Calculated properties

- triclinic Dy<sub>2</sub>CuGe<sub>4</sub>O<sub>12</sub> (space group P-1, triclinic): r2SCAN+U magnetic moment at the copper sites with 4f moments omitted 0.74 Bohr magnetons